DFT results

## C7H8Cl3N in P21/c
r2SCAN+rVV10 results
2p-projected electron count per C site in the occupied bands: 2.7
band center ε_2p − E_VBM of occupied C states: -5.01 eV
1s-projected electron count per H site in the occupied bands: 0.6
band center ε_1s − E_VBM of occupied H states: -5.68 eV
2p-projected electron count per N site in the occupied bands: 3.4
band center ε_2p − E_VBM of occupied N states: -6.62 eV

## La-Ni-In compound La2Ni9In in Cmmm
r2SCAN meta-GGA results
5s-projected electron count per In site in the occupied bands: 1.2
indium 5s band centre (filled states only, Fermi level at zero): -6.64 eV
5p-projected electron count per In site in the occupied bands: 2.5
indium 5p band centre (filled states only, Fermi level at zero): -3.29 eV

## MnIrCuGa in F-43m
r2SCAN meta-GGA results
3d-projected electron count per Mn site in the occupied bands: 5.6
manganese 3d band centre (filled states only, Fermi level at zero): -3.05 eV
5d-projected electron count per Ir site in the occupied bands: 8.2
iridium 5d band centre (filled states only, Fermi level at zero): -3.15 eV
3d-projected electron count per Cu site in the occupied bands: 9.7
copper 3d band centre (filled states only, Fermi level at zero): -3.40 eV

## La5GeBi4 in I4/m
r2SCAN+rVV10 results
5d-projected electron count per La site in the occupied bands: 2.0
4f-projected electron count per La site in the occupied bands: 0.1
lanthanum 4f band centre (filled states only, Fermi level at zero): -0.80 eV
4s-projected electron count per Ge site in the occupied bands: 1.5
germanium 4s band centre (filled states only, Fermi level at zero): -7.00 eV
4p-projected electron count per Ge site in the occupied bands: 3.1

## ordered In1.5Ga0.5Sn in Cmmm
r2SCAN meta-GGA results
4p-projected electron count per Ga site in the occupied bands: 2.0
gallium 4p band centre (filled states only, Fermi level at zero): -3.91 eV
5s-projected electron count per Sn site in the occupied bands: 1.5
tin 5s band centre (filled states only, Fermi level at zero): -6.68 eV
5p-projected electron count per Sn site in the occupied bands: 2.4
tin 5p band centre (filled states only, Fermi level at zero): -2.91 eV

## BaLa3(BO3)4 in R32
r2SCAN meta-GGA results
5p-projected electron count per Ba site in the occupied bands: 5.9
barium 5p band centre (filled states only, Fermi level at zero): -10.37 eV
5d-projected electron count per La site in the occupied bands: 1.1
lanthanum 5d band centre (filled states only, Fermi level at zero): -2.96 eV
4f-projected electron count per La site in the occupied bands: 0.2
lanthanum 4f band centre (filled states only, Fermi level at zero): -1.80 eV

## Ba2CaFeV2F14 in C2/c
r2SCAN+U results
2p-projected electron count per F site in the occupied bands: 5.7
band center ε_2p − E_VBM of occupied F states: -5.11 eV

## Mn-Pt-Ga compound Mn5Pt6Ga in Immm
r2SCAN meta-GGA results
3d-projected electron count per Mn site in the occupied bands: 5.5
manganese 3d band centre (filled states only, Fermi level at zero): -3.17 eV
5d-projected electron count per Pt site in the occupied bands: 9.1
platinum 5d band centre (filled states only, Fermi level at zero): -3.68 eV
4s-projected electron count per Ga site in the occupied bands: 1.3
gallium 4s band centre (filled states only, Fermi level at zero): -7.50 eV